r2SCAN0 run on Ga3AlP2Sb2 (space group Amm2, #38), at the lattice parameters of Ga3AlP2As2 finished: theoretical minimum vertical band gap = 1.841 eV